Computed values

With GGA-PBEsol, we obtain for GaSb-I (+1.5% (110) biaxial strain, out-of-plane dimension fixed) a strain energy per atom of 4.148 meV/atom and an avg. in-plane stress (+ = tension) of 1.745 GPa.

With DFT-LDA, we obtain for ordered Mg$_{0.5}$Zn$_{0.5}$O (space group R-3m) (ε$_{biax}$ = +1.5% in the (0001) plane) a strain energy per atom of 4.593 meV/atom and an avg. in-plane stress (+ = tension) of 5.510 GPa.

With PET-MAD-S 1.6 (machine-learned potential), we obtain for VMoCo$_2$Si$_2$ (space group Pmn2$_1$) (ε$_{biax}$ = -1.5% in the (001) plane) a strain energy per atom of 7.179 meV/atom and an avg. in-plane stress (+ = tension) of -6.482 GPa.

With MEAM (force field), we obtain for wurtzite AlN (ε$_{biax}$ = +3% in the (0001) plane) a strain energy per atom of 17.46 meV/atom and an avg. in-plane stress (+ = tension) of 8.075 GPa.

With GFN1-xTB (tight binding), we obtain for ZB InP (-2.4% [111] uniaxial strain) a strain energy per atom of 4.057 meV/atom and a σ (uniaxial, tension positive) of -2.037 GPa.

Calculations on ordered Cd$_{0.75}$Hg$_{0.25}$Te (space group Pm) (-1.5% [010] uniaxial strain) with GGA-PBE yield a strain energy per atom of 1.021 meV/atom and a σ (uniaxial, tension positive) of -0.571 GPa.

Calculations on zinc blende AlAs (ε$_{biax}$ = +1.6% in the (111) plane) with PET-MAD-S 1.6 (machine-learned potential) yield a strain energy per atom of 5.677 meV/atom and an avg. in-plane stress (+ = tension) of 2.398 GPa.

Calculations on ZrPtGe (space group F-43m) (+2% (111) biaxial strain, out-of-plane dimension fixed) with GGA-PBE yield a strain energy per atom of 15.17 meV/atom and an avg. in-plane stress (+ = tension) of 6.099 GPa.

With SevenNet-0 (machine-learned potential), we obtain for cubic Rb$_2$S (ε$_{biax}$ = -0.8% in the (001) plane) a strain energy per atom of 0.489 meV/atom and an avg. in-plane stress (+ = tension) of -0.244 GPa.

Calculations on B1 BaSe (-3% [111] uniaxial strain) with rev-vdW-DF2 yield a strain energy per atom of 4.300 meV/atom and a σ (uniaxial, tension positive) of -1.192 GPa.

Calculations on Mg$_2$Si (space group Fm-3m) (+3% uniaxial deformation along [001], cell otherwise fixed) with LAK yield a strain energy per atom of 7.666 meV/atom and a σ (uniaxial, tension positive) of 3.841 GPa.

With PBEsol+SOC, we obtain for cubic AlSb (+3% [001] uniaxial strain) a strain energy per atom of 4.466 meV/atom and a σ (uniaxial, tension positive) of 1.692 GPa.

Calculations on SnO$_2$ (space group I4/m) (+1.6% [001] uniaxial strain) with vdW-DF-cx yield a strain energy per atom of 2.641 meV/atom and a σ (uniaxial, tension positive) of 3.374 GPa.

Calculations on CdHgSTe (space group P3m1) (ε$_{biax}$ = +2% in the (0001) plane) with GGA-PBEsol yield a strain energy per atom of 5.204 meV/atom and an avg. in-plane stress (+ = tension) of 1.455 GPa.

With DFT-LDA, we obtain for alpha-AlH$_3$ (+2% (10-10) biaxial strain, out-of-plane dimension fixed) a strain energy per atom of 1.606 meV/atom and an avg. in-plane stress (+ = tension) of 2.544 GPa.

With PBEsol+D3(BJ), we obtain for zinc-blende BP (space group F-43m) (-0.5% uniaxial strain along [110]) a strain energy per atom of 0.384 meV/atom and a σ (uniaxial, tension positive) of -1.992 GPa.

Calculations on ordered Mg$_{0.5}$Zn$_{0.5}$Te (space group P-4m2) (ε$_{biax}$ = -1.5% in the (001) plane) with LAK yield a strain energy per atom of 3.120 meV/atom and an avg. in-plane stress (+ = tension) of -1.022 GPa.

With EAM (force field), we obtain for fcc Pt (ε$_{biax}$ = -1.5% in the (001) plane) a strain energy per atom of 2.068 meV/atom and an avg. in-plane stress (+ = tension) of -1.557 GPa.

With DFT-LDA, we obtain for wurtzite ZnS (ε$_{biax}$ = +2.25% in the (0001) plane) a strain energy per atom of 9.218 meV/atom and an avg. in-plane stress (+ = tension) of 3.599 GPa.

With PET-MAD-S 1.6 (machine-learned potential), we obtain for B$_2$NP (space group P-4m2) (+4.5% [001] uniaxial strain) a strain energy per atom of 21.86 meV/atom and a σ (uniaxial, tension positive) of 18.17 GPa.

With PET-MAD-S 1.6 (machine-learned potential), we obtain for TaGa$_3$ (space group I4/mmm) (ε$_{biax}$ = -1.2% in the (001) plane) a strain energy per atom of 3.854 meV/atom and an avg. in-plane stress (+ = tension) of -3.422 GPa.

With DFT-LDA, we obtain for Al2AsSb (space group P-4m2) (+2.4% uniaxial strain along [001]) a strain energy per atom of 2.976 meV/atom and a σ (uniaxial, tension positive) of 1.618 GPa.

With GGA-PBEsol, we obtain for 2H-SiC (space group P63mc) (+2.4% uniaxial strain along [0001]) a strain energy per atom of 9.624 meV/atom and a σ (uniaxial, tension positive) of 12.32 GPa.

Calculations on Ni$_3$Si (space group Pm-3m) (-1.6% [111] uniaxial strain) with GFN1-xTB (tight binding) yield a strain energy per atom of 0.382 meV/atom and a σ (uniaxial, tension positive) of -0.853 GPa.

Calculations on α-GeTe (ε$_{biax}$ = -3% in the (0001) plane) with PET-OMAD-S (machine-learned potential) yield a strain energy per atom of 11.10 meV/atom and an avg. in-plane stress (+ = tension) of -2.286 GPa.

With CHGNet 0.3.0 (machine-learned potential), we obtain for beta-Li$_3$Sb (applied [001]–[110] shear of +3.6%) a strain energy per atom of 1.044 meV/atom and a shearing stress (τ) of 0.567 GPa.

Calculations on RbYS2 (space group R-3m) (+2% biaxial strain in the (11-20) plane) with GGA-PBE yield a strain energy per atom of 5.784 meV/atom and an avg. in-plane stress (+ = tension) of 1.683 GPa.

Calculations on MgMoN$_2$ (space group P6$_3$/mmc) (ε$_{biax}$ = -2% in the (0001) plane) with GGA-PBEsol yield a strain energy per atom of 17.78 meV/atom and an avg. in-plane stress (+ = tension) of -15.18 GPa.

Calculations on MoP (space group P-6m2) (+3% biaxial strain in the (10-10) plane) with PET-OMat-S (machine-learned potential) yield a strain energy per atom of 35.97 meV/atom and an avg. in-plane stress (+ = tension) of 12.71 GPa.

Calculations on ReMoO6 (space group P4/mmm) (+0.8% biaxial strain in the (001) plane) with PET-OMat-S (machine-learned potential) yield a strain energy per atom of 3.158 meV/atom and an avg. in-plane stress (+ = tension) of 4.508 GPa.

Calculations on Ga2Al4As3Sb3 (space group Cm) (+6.75% shear strain between [100] and [010]) with MACE-MPA-0 (machine-learned potential) yield a strain energy per atom of 14.15 meV/atom and a shearing stress (τ) of 2.516 GPa.

With rigid-ion Morse (force field), we obtain for gamma-Mg$_2$GeO$_4$ (+2.25% (001) biaxial strain, out-of-plane dimension fixed) a strain energy per atom of 11.60 meV/atom and an avg. in-plane stress (+ = tension) of 7.465 GPa.